Simulation summary

[r²SCAN] Ti4CN3 [#166], single hafnium impurity atom: E_sol(Hf) = -1.86 eV, heat of solution of hafnium at its solubility limit = 0.40 eV, change in supercell volume due to one Hf atom = 5.2 Å^3